Simulation summary

formula	symmetry	system	method	remark	result
NbO₇Y₃	P-1	hole carriers	r²SCAN with spin–orbit coupling	-	Seebeck coefficient S at T = 900 K and doping concentration 1e+18 cm⁻³ 829 μV K⁻¹; Seebeck coefficient S at T = 900 K and doping concentration 1e+19 cm⁻³ 631 μV K⁻¹; Seebeck coefficient S at T = 900 K and doping concentration 1e+20 cm⁻³ 432 μV K⁻¹; Seebeck coefficient S at T = 900 K and doping concentration 1e+21 cm⁻³ 237 μV K⁻¹
CsClO4	Pnma	electrons	HSE06 with spin–orbit coupling	-	Seebeck coefficient S at T = 900 K and doping concentration 1e+18 cm⁻³ -553 μV K⁻¹; Seebeck coefficient S at T = 900 K and doping concentration 1e+19 cm⁻³ -356 μV K⁻¹; Seebeck coefficient S at T = 900 K and doping concentration 1e+20 cm⁻³ -172 μV K⁻¹
Cu3VSeS3	R3m	electrons	r²SCAN with spin–orbit coupling	The undoped crystal's own electrons and holes change the coefficient by 10 μV/K or more up to 10¹⁹ per cm³ at 900 K, and the second set's often at heavier doping and lower temperature too. Those values, of which some even have their sign reversed, hang on the gap, and on giving electrons and holes the same relaxation time. r2SCAN usually makes a gap too narrow. HSE06 gives these bands a gap of 1.88 eV	Seebeck coefficient S at T = 900 K and doping concentration 1e+18 cm⁻³ 75 μV K⁻¹; Seebeck coefficient S at T = 900 K and doping concentration 1e+19 cm⁻³ -591 μV K⁻¹; Seebeck coefficient S at T = 900 K and doping concentration 1e+20 cm⁻³ -426 μV K⁻¹; Seebeck coefficient S at T = 900 K and doping concentration 1e+21 cm⁻³ -233 μV K⁻¹
Mg2SiO4	Cmc21	electrons	HSE06 with spin–orbit coupling	-	Seebeck coefficient S at T = 900 K and doping concentration 1e+18 cm⁻³ -513 μV K⁻¹; Seebeck coefficient S at T = 900 K and doping concentration 1e+19 cm⁻³ -317 μV K⁻¹; Seebeck coefficient S at T = 900 K and doping concentration 1e+20 cm⁻³ -139 μV K⁻¹
barium zinc oxysulfide	Cmcm	conduction-band electrons	HSE06 with spin–orbit coupling	-	Seebeck coefficient S at T = 900 K and doping concentration 1e+18 cm⁻³ -556 μV K⁻¹; Seebeck coefficient S at T = 900 K and doping concentration 1e+19 cm⁻³ -359 μV K⁻¹; Seebeck coefficient S at T = 900 K and doping concentration 1e+20 cm⁻³ -178 μV K⁻¹
hexagonal GaO₃Y	P6₃cm	conduction-band electrons	r²SCAN with spin–orbit coupling	-	Seebeck coefficient S at T = 900 K and doping concentration 1e+18 cm⁻³ -523 μV K⁻¹; Seebeck coefficient S at T = 900 K and doping concentration 1e+19 cm⁻³ -327 μV K⁻¹; Seebeck coefficient S at T = 900 K and doping concentration 1e+20 cm⁻³ -150 μV K⁻¹
CsNbN2	Fd-3m	holes	HSE06 with spin–orbit coupling	-	Seebeck coefficient S at T = 900 K and doping concentration 1e+18 cm⁻³ 735 μV K⁻¹; Seebeck coefficient S at T = 900 K and doping concentration 1e+19 cm⁻³ 537 μV K⁻¹; Seebeck coefficient S at T = 900 K and doping concentration 1e+20 cm⁻³ 338 μV K⁻¹; Seebeck coefficient S at T = 900 K and doping concentration 1e+21 cm⁻³ 142 μV K⁻¹
Ba₂Cu₂HfS₅	C2/m	conduction-band electrons	r²SCAN with spin–orbit coupling	The undoped crystal's own electrons and holes change the coefficient by 10 μV/K or more up to 10¹⁹ per cm³ at 600 K and up to 10¹⁹ at 900 K, and the second set's often at heavier doping and lower temperature too. Those values hang on the gap, and on giving electrons and holes the same relaxation time. r2SCAN usually makes a gap too narrow. HSE06 gives these bands a gap of 1.07 eV	Seebeck coefficient S at T = 900 K and doping concentration 1e+18 cm⁻³ -128 μV K⁻¹; Seebeck coefficient S at T = 900 K and doping concentration 1e+19 cm⁻³ -229 μV K⁻¹; Seebeck coefficient S at T = 900 K and doping concentration 1e+20 cm⁻³ -231 μV K⁻¹; Seebeck coefficient S at T = 900 K and doping concentration 1e+21 cm⁻³ -71 μV K⁻¹
beta-beryllium monoxide	-	conduction-band electrons	HSE06 with spin–orbit coupling	-	Seebeck coefficient S at T = 900 K and doping concentration 1e+18 cm⁻³ -567 μV K⁻¹; Seebeck coefficient S at T = 900 K and doping concentration 1e+19 cm⁻³ -370 μV K⁻¹; Seebeck coefficient S at T = 900 K and doping concentration 1e+20 cm⁻³ -183 μV K⁻¹
HfO₆Sr₄	R-3c	conduction-band electrons	HSE06 with spin–orbit coupling	-	Seebeck coefficient S at T = 900 K and doping concentration 1e+18 cm⁻³ -774 μV K⁻¹; Seebeck coefficient S at T = 900 K and doping concentration 1e+19 cm⁻³ -576 μV K⁻¹; Seebeck coefficient S at T = 900 K and doping concentration 1e+20 cm⁻³ -377 μV K⁻¹; Seebeck coefficient S at T = 900 K and doping concentration 1e+21 cm⁻³ -172 μV K⁻¹
MgCd2Te3	Cc	holes	r²SCAN with spin–orbit coupling	-	Seebeck coefficient S at T = 900 K and doping concentration 1e+18 cm⁻³ 650 μV K⁻¹; Seebeck coefficient S at T = 900 K and doping concentration 1e+19 cm⁻³ 452 μV K⁻¹; Seebeck coefficient S at T = 900 K and doping concentration 1e+20 cm⁻³ 259 μV K⁻¹; Seebeck coefficient S at T = 900 K and doping concentration 1e+21 cm⁻³ 96 μV K⁻¹
gold monofluoride	P2₁/m	hole carriers	r²SCAN with spin–orbit coupling	The undoped crystal's own electrons and holes change the coefficient by 10 μV/K or more up to 10²⁰ per cm³ at 300 K, up to 10²⁰ at 600 K and up to 10²⁰ at 900 K, and the second set's often at heavier doping and lower temperature too. Those values hang on the overlap, and on giving electrons and holes the same relaxation time. r2SCAN can close a real gap. HSE06 gives these bands a gap of 0.23 eV	Seebeck coefficient S at T = 900 K and doping concentration 1e+18 cm⁻³ 16 μV K⁻¹; Seebeck coefficient S at T = 900 K and doping concentration 1e+19 cm⁻³ 18 μV K⁻¹; Seebeck coefficient S at T = 900 K and doping concentration 1e+20 cm⁻³ 31 μV K⁻¹; Seebeck coefficient S at T = 900 K and doping concentration 1e+21 cm⁻³ 37 μV K⁻¹
AgCaP	P-62m	hole carriers	r²SCAN with spin–orbit coupling	The undoped crystal's own electrons and holes change the coefficient by 10 μV/K or more up to 10¹⁸ per cm³ at 300 K, up to 10¹⁹ at 600 K and up to 10¹⁹ at 900 K, and the second set's often at heavier doping and lower temperature too. Those values hang on the gap, and on giving electrons and holes the same relaxation time. r2SCAN usually makes a gap too narrow. HSE06 gives these bands a gap of 0.18 eV	Seebeck coefficient S at T = 900 K and doping concentration 1e+18 cm⁻³ 20 μV K⁻¹; Seebeck coefficient S at T = 900 K and doping concentration 1e+19 cm⁻³ 71 μV K⁻¹; Seebeck coefficient S at T = 900 K and doping concentration 1e+20 cm⁻³ 99 μV K⁻¹
AlBLi₂O₄	P2₁/c	conduction-band electrons	r²SCAN with spin–orbit coupling	-	Seebeck coefficient S at T = 900 K and doping concentration 1e+18 cm⁻³ -566 μV K⁻¹; Seebeck coefficient S at T = 900 K and doping concentration 1e+19 cm⁻³ -368 μV K⁻¹; Seebeck coefficient S at T = 900 K and doping concentration 1e+20 cm⁻³ -182 μV K⁻¹
BaSe2F10	C2/c	electrons	HSE06 with spin–orbit coupling	-	Seebeck coefficient S at T = 900 K and doping concentration 1e+18 cm⁻³ -775 μV K⁻¹; Seebeck coefficient S at T = 900 K and doping concentration 1e+19 cm⁻³ -577 μV K⁻¹; Seebeck coefficient S at T = 900 K and doping concentration 1e+20 cm⁻³ -379 μV K⁻¹; Seebeck coefficient S at T = 900 K and doping concentration 1e+21 cm⁻³ -180 μV K⁻¹
magnesium germanium nitride	I-42d	conduction-band electrons	r²SCAN with spin–orbit coupling	-	Seebeck coefficient S at T = 900 K and doping concentration 1e+18 cm⁻³ -462 μV K⁻¹; Seebeck coefficient S at T = 900 K and doping concentration 1e+19 cm⁻³ -268 μV K⁻¹; Seebeck coefficient S at T = 900 K and doping concentration 1e+20 cm⁻³ -105 μV K⁻¹
I₆K₂O₁₈Pt	R-3	hole carriers	r²SCAN with spin–orbit coupling	The holes are so heavy that they may hop rather than move in bands, which the calculation assumes	Seebeck coefficient S at T = 900 K and doping concentration 1e+18 cm⁻³ 740 μV K⁻¹; Seebeck coefficient S at T = 900 K and doping concentration 1e+19 cm⁻³ 542 μV K⁻¹; Seebeck coefficient S at T = 900 K and doping concentration 1e+20 cm⁻³ 342 μV K⁻¹; Seebeck coefficient S at T = 900 K and doping concentration 1e+21 cm⁻³ 133 μV K⁻¹
BaAu2SiSe3S	P1	holes	r²SCAN with spin–orbit coupling	The undoped crystal's own electrons and holes change the coefficient by 10 μV/K or more up to 10¹⁸ per cm³ at 900 K, and the second set's often at heavier doping and lower temperature too. Those values hang on the gap, and on giving electrons and holes the same relaxation time. r2SCAN usually makes a gap too narrow. HSE06 gives these bands a gap of 1.41 eV	Seebeck coefficient S at T = 900 K and doping concentration 1e+18 cm⁻³ 546 μV K⁻¹; Seebeck coefficient S at T = 900 K and doping concentration 1e+19 cm⁻³ 361 μV K⁻¹; Seebeck coefficient S at T = 900 K and doping concentration 1e+20 cm⁻³ 174 μV K⁻¹; Seebeck coefficient S at T = 900 K and doping concentration 1e+21 cm⁻³ 50 μV K⁻¹
AlPPt₅	P4/mmm	hole carriers	r²SCAN with spin–orbit coupling	The undoped crystal's own electrons and holes change the coefficient by 10 μV/K or more up to 10²⁰ per cm³ at 300 K, up to 10²¹ at 600 K and up to 10²¹ at 900 K, and the second set's often at heavier doping and lower temperature too. Those values, of which some even have their sign reversed, hang on the overlap, and on giving electrons and holes the same relaxation time. r2SCAN can close a real gap. HSE06 gives these bands no gap	Seebeck coefficient S at T = 900 K and doping concentration 1e+18 cm⁻³ -4 μV K⁻¹; Seebeck coefficient S at T = 900 K and doping concentration 1e+19 cm⁻³ -4 μV K⁻¹; Seebeck coefficient S at T = 900 K and doping concentration 1e+20 cm⁻³ -3 μV K⁻¹; Seebeck coefficient S at T = 900 K and doping concentration 1e+21 cm⁻³ 7 μV K⁻¹
CeHf₇O₁₆	P1	conduction-band electrons	HSE06 with spin–orbit coupling	The electrons are so heavy that they may hop rather than move in bands, which the calculation assumes	Seebeck coefficient S at T = 900 K and doping concentration 1e+18 cm⁻³ -870 μV K⁻¹; Seebeck coefficient S at T = 900 K and doping concentration 1e+19 cm⁻³ -671 μV K⁻¹; Seebeck coefficient S at T = 900 K and doping concentration 1e+20 cm⁻³ -473 μV K⁻¹; Seebeck coefficient S at T = 900 K and doping concentration 1e+21 cm⁻³ -273 μV K⁻¹
AgK₂NbS₄	Fddd	hole carriers	r²SCAN with spin–orbit coupling	-	Seebeck coefficient S at T = 900 K and doping concentration 1e+18 cm⁻³ 764 μV K⁻¹; Seebeck coefficient S at T = 900 K and doping concentration 1e+19 cm⁻³ 566 μV K⁻¹; Seebeck coefficient S at T = 900 K and doping concentration 1e+20 cm⁻³ 368 μV K⁻¹; Seebeck coefficient S at T = 900 K and doping concentration 1e+21 cm⁻³ 181 μV K⁻¹
potassium yttrium double tungstate	C2/c	hole carriers	HSE06 with spin–orbit coupling	The holes are so heavy that they may hop rather than move in bands, which the calculation assumes	Seebeck coefficient S at T = 900 K and doping concentration 1e+18 cm⁻³ 839 μV K⁻¹; Seebeck coefficient S at T = 900 K and doping concentration 1e+19 cm⁻³ 641 μV K⁻¹; Seebeck coefficient S at T = 900 K and doping concentration 1e+20 cm⁻³ 443 μV K⁻¹; Seebeck coefficient S at T = 900 K and doping concentration 1e+21 cm⁻³ 246 μV K⁻¹
hexagonal dilithium peroxide	P6₃/mmc	conduction-band electrons	r²SCAN with spin–orbit coupling	-	Seebeck coefficient S at T = 900 K and doping concentration 1e+18 cm⁻³ -686 μV K⁻¹; Seebeck coefficient S at T = 900 K and doping concentration 1e+19 cm⁻³ -488 μV K⁻¹; Seebeck coefficient S at T = 900 K and doping concentration 1e+20 cm⁻³ -293 μV K⁻¹; Seebeck coefficient S at T = 900 K and doping concentration 1e+21 cm⁻³ -125 μV K⁻¹
Bi₃InSe₆	R3m	hole carriers	r²SCAN with spin–orbit coupling	The undoped crystal's own electrons and holes change the coefficient by 10 μV/K or more up to 10¹⁸ per cm³ at 300 K, up to 10¹⁹ at 600 K and up to 10²⁰ at 900 K, and the second set's often at heavier doping and lower temperature too. Those values, of which some even have their sign reversed, hang on the gap, and on giving electrons and holes the same relaxation time. r2SCAN usually makes a gap too narrow. HSE06 gives these bands a gap of 0.29 eV	Seebeck coefficient S at T = 900 K and doping concentration 1e+18 cm⁻³ -98 μV K⁻¹; Seebeck coefficient S at T = 900 K and doping concentration 1e+20 cm⁻³ 213 μV K⁻¹; Seebeck coefficient S at T = 900 K and doping concentration 1e+21 cm⁻³ 138 μV K⁻¹
Ga₂O₆SiSr	C2/c	hole carriers	r²SCAN with spin–orbit coupling	-	Seebeck coefficient S at T = 900 K and doping concentration 1e+18 cm⁻³ 766 μV K⁻¹; Seebeck coefficient S at T = 900 K and doping concentration 1e+19 cm⁻³ 568 μV K⁻¹; Seebeck coefficient S at T = 900 K and doping concentration 1e+20 cm⁻³ 370 μV K⁻¹; Seebeck coefficient S at T = 900 K and doping concentration 1e+21 cm⁻³ 179 μV K⁻¹
CuGaTeSe	Cc	holes	r²SCAN with spin–orbit coupling	The undoped crystal's own electrons and holes change the coefficient by 10 μV/K or more up to 10¹⁹ per cm³ at 900 K, and the second set's often at heavier doping and lower temperature too. Those values hang on the gap, and on giving electrons and holes the same relaxation time. r2SCAN usually makes a gap too narrow. HSE06 gives these bands a gap of 1.26 eV	Seebeck coefficient S at T = 900 K and doping concentration 1e+18 cm⁻³ 139 μV K⁻¹; Seebeck coefficient S at T = 900 K and doping concentration 1e+19 cm⁻³ 447 μV K⁻¹; Seebeck coefficient S at T = 900 K and doping concentration 1e+20 cm⁻³ 273 μV K⁻¹; Seebeck coefficient S at T = 900 K and doping concentration 1e+21 cm⁻³ 129 μV K⁻¹
bradleyite (CMgNa₃O₇P)	-	conduction-band electrons	r²SCAN with spin–orbit coupling	-	Seebeck coefficient S at T = 900 K and doping concentration 1e+18 cm⁻³ -572 μV K⁻¹; Seebeck coefficient S at T = 900 K and doping concentration 1e+19 cm⁻³ -375 μV K⁻¹; Seebeck coefficient S at T = 900 K and doping concentration 1e+20 cm⁻³ -187 μV K⁻¹; Seebeck coefficient S at T = 900 K and doping concentration 1e+21 cm⁻³ -49 μV K⁻¹
YAgSe2	P212121	electrons	r²SCAN with spin–orbit coupling	-	Seebeck coefficient S at T = 900 K and doping concentration 1e+18 cm⁻³ -705 μV K⁻¹; Seebeck coefficient S at T = 900 K and doping concentration 1e+19 cm⁻³ -507 μV K⁻¹; Seebeck coefficient S at T = 900 K and doping concentration 1e+20 cm⁻³ -311 μV K⁻¹; Seebeck coefficient S at T = 900 K and doping concentration 1e+21 cm⁻³ -134 μV K⁻¹
tungsten digermanide	Pnma	hole carriers	r²SCAN with spin–orbit coupling	The undoped crystal's own electrons and holes change the coefficient by 10 μV/K or more up to 10²¹ per cm³ at 300 K, up to 10²¹ at 600 K and up to 10²¹ at 900 K, and the second set's often at heavier doping and lower temperature too. Those values hang on the overlap, and on giving electrons and holes the same relaxation time. HSE06 gives these bands no gap	Seebeck coefficient S at T = 900 K and doping concentration 1e+19 cm⁻³ 5 μV K⁻¹; Seebeck coefficient S at T = 900 K and doping concentration 1e+20 cm⁻³ 9 μV K⁻¹; Seebeck coefficient S at T = 900 K and doping concentration 1e+21 cm⁻³ 30 μV K⁻¹
O₆RhSr₂Ta	I4/m	conduction-band electrons	HSE06 with spin–orbit coupling	-	Seebeck coefficient S at T = 900 K and doping concentration 1e+18 cm⁻³ -678 μV K⁻¹; Seebeck coefficient S at T = 900 K and doping concentration 1e+19 cm⁻³ -480 μV K⁻¹; Seebeck coefficient S at T = 900 K and doping concentration 1e+20 cm⁻³ -285 μV K⁻¹; Seebeck coefficient S at T = 900 K and doping concentration 1e+21 cm⁻³ -123 μV K⁻¹
Nb₃S₆Sn	P6₃22	hole carriers	r²SCAN with spin–orbit coupling	The undoped crystal's own electrons and holes change the coefficient by 10 μV/K or more up to 10²¹ per cm³ at 300 K, up to 10²¹ at 600 K and up to 10²¹ at 900 K, and the second set's often at heavier doping and lower temperature too. Those values hang on the overlap, and on giving electrons and holes the same relaxation time. r2SCAN can close a real gap. HSE06 gives these bands no gap	Seebeck coefficient S at T = 900 K and doping concentration 1e+18 cm⁻³ 39 μV K⁻¹; Seebeck coefficient S at T = 900 K and doping concentration 1e+19 cm⁻³ 39 μV K⁻¹; Seebeck coefficient S at T = 900 K and doping concentration 1e+20 cm⁻³ 38 μV K⁻¹; Seebeck coefficient S at T = 900 K and doping concentration 1e+21 cm⁻³ 31 μV K⁻¹
beta-plumbous oxide	Pbcm	conduction-band electrons	HSE06 with spin–orbit coupling	-	Seebeck coefficient S at T = 900 K and doping concentration 1e+18 cm⁻³ -629 μV K⁻¹; Seebeck coefficient S at T = 900 K and doping concentration 1e+19 cm⁻³ -431 μV K⁻¹; Seebeck coefficient S at T = 900 K and doping concentration 1e+20 cm⁻³ -238 μV K⁻¹; Seebeck coefficient S at T = 900 K and doping concentration 1e+21 cm⁻³ -81 μV K⁻¹